Calculated properties

Crystal; Symmetry; Theory; Density [g/cm³]; Energy above competing phases [meV/atom]; Cohesive energy [eV/atom]
ZnN2O2F4; P21/c; r²SCAN+rVV10; 3.19; 20; 3.47
Sr3Ge2O7; I4/mmm; DFT-r2SCAN; 5.93; 76; 5.33
NaMgAuSnO4; P21/c; DFT-r2SCAN; 7.18; 26; 4.43
ordered Li4Ba1.5Ca1.5Si2N6; C2; r²SCAN+rVV10; 3.96; 23; 4.54